Q: What does r²SCAN+rVV10 give for NbIr (100)/monoclinic Al2O3 (100) (remark: this method failed a lab check: work of separation)?
A: The work of separation is 1.38 J/m².

Q: What does r²SCAN+rVV10 give for Ti(0001) on TaSi2(11−21) (C40 structure) (remark: this method failed its lab check)?
A: The work of separation is 4.43 J/m² and the work of adhesion Wad (at most 2γ_metal) is 4.43 J/m².

Q: What does r²SCAN+rVV10 give for Mo (110)/Th3P4 (110) (remark: this method failed a lab check: work of separation)?
A: The work of separation is 2.93 J/m².

Q: What does r²SCAN+rVV10 give for Ti3InN (100)/AgAlO2 (10-10) (remark: this method failed a lab check: work of separation)?
A: The work of separation is 2.22 J/m².

Q: What does r²SCAN+rVV10 give for R-3m Ti5Al2C3(0001) on Fm-3m Cu(110), fit 4?
A: The work of separation is 4.00 J/m², the shortest nearest-neighbor distance across the interface is 2.49 Å and the contact potential across the interface is 0.313 eV.

Q: What does r²SCAN+rVV10 give for RbO (001)/SrZnO2 (001)?
A: The work of separation is 0.39 J/m², the shortest nearest-neighbor distance across the interface is 2.83 Å and the interfacial dipole is -1.72 eV.

Q: What does r²SCAN+rVV10 give for In (101) on a Ca-terminated CaZrO3 (010) substrate (remark: this method failed a lab check: a work of adhesion's change between two substrates)?
A: The work of separation is 0.74 J/m², the work of adhesion Wad (at most 2γ_metal) is 0.74 J/m² and the wetting angle is 65 °.

Task: estimate the r²SCAN+rVV10 result for R-3c ScBO3(10-14) on I41/a HfGeO4(001).
Answer: work of separation 0.976 J/m², shortest nearest-neighbor distance across the interface 1.91 Å and interfacial dipole -0.134 eV

Q: What does r²SCAN+rVV10 give for Ba2SnO4 (001)/GaAs (100)?
A: The work of separation is 1.01 J/m², the shortest nearest-neighbor distance across the interface is 1.94 Å and the interfacial dipole is -3.25 eV.

Task: estimate the r²SCAN+rVV10 result for NiS (02-21)/cubic CdS (110) (remark: this method failed a lab check: work of separation).
Answer: work of separation 0.744 J/m²

Task: estimate the r²SCAN+rVV10 result for KZnF3 (110)/ZnCr2O4 (110), lattice match 2.
Answer: work of separation 2.10 J/m², shortest nearest-neighbor distance across the interface 1.90 Å and interfacial dipole -0.641 eV

Q: What does r²SCAN+rVV10 give for Pnnm Pd2B(010) on Pm-3m Ti3AlC(100)?
A: The work of separation is 3.58 J/m², the shortest nearest-neighbor distance across the interface is 2.17 Å and the contact potential across the interface is 0.770 eV.

Task: estimate the r²SCAN+rVV10 result for MgGeO3 (11-1)/YCuS2 (100).
Answer: work of separation 1.32 J/m², shortest nearest-neighbor distance across the interface 2.25 Å and interfacial dipole -0.528 eV

Q: What does r²SCAN+rVV10 give for P-3m1 La2O3(0001) on C2/c Lu2SiO5(10-1)?
A: The work of separation is 1.31 J/m², the shortest nearest-neighbor distance across the interface is 2.06 Å and the interfacial dipole is -1.25 eV.

Task: estimate the r²SCAN+rVV10 result for Ca4Bi2O (001)/Ba2ZnN2 (001).
Answer: work of separation 0.71 J/m², shortest nearest-neighbor distance across the interface 2.30 Å and interfacial dipole 3.04 eV

Q: What does r²SCAN+rVV10 give for Al (001) on a MgTiO3 (10−14) substrate (remark: this method failed its lab check)?
A: The work of separation is 1.07 J/m², the work of adhesion Wad (at most 2γ_metal) is 1.07 J/m² and the wetting angle is 96 °.

Task: estimate the r²SCAN+rVV10 result for ZrCoBi (110)/FeSi (110).
Answer: work of separation 3.67 J/m², shortest nearest-neighbor distance across the interface 2.36 Å and interfacial dipole -1.89 eV

Task: estimate the r²SCAN+rVV10 result for P4/mmm K2PtCl4(111) on Pmc21 ScAlN2(010) [wurtzite (10-10)].
Answer: work of separation 1.28 J/m², shortest nearest-neighbor distance across the interface 2.06 Å and interfacial dipole 0.53 eV

Q: What does r²SCAN+rVV10 give for RbAu (110)/hexagonal CdS (11-20)?
A: The work of separation is 0.609 J/m², the shortest nearest-neighbor distance across the interface is 2.70 Å and the interfacial dipole is -2.28 eV.

Task: estimate the r²SCAN+rVV10 result for ScPt (110)/As2O5 (101) (remark: this method failed a lab check: work of separation).
Answer: work of separation 3.28 J/m²

Q: What does r²SCAN+rVV10 give for LaPt2 (100)/PdS2 (001) (remark: this method failed a lab check: work of separation)?
A: The work of separation is 3.57 J/m².

Q: What does r²SCAN+rVV10 give for Fm-3m GeTe(100) on Pnnm In4Se3(010)?
A: The work of separation is 0.34 J/m², the shortest nearest-neighbor distance across the interface is 2.86 Å and the interfacial dipole is -0.05 eV.

Q: What does r²SCAN+rVV10 give for Ta4N5 (001)/Ni3Si (100)?
A: The work of separation is 3.51 J/m², the shortest nearest-neighbor distance across the interface is 1.93 Å and the contact potential across the interface is -2.09 eV.

Task: estimate the r²SCAN+rVV10 result for InSb (100)/CaBr2 (010).
Answer: work of separation 0.21 J/m², shortest nearest-neighbor distance across the interface 2.85 Å and interfacial dipole -0.56 eV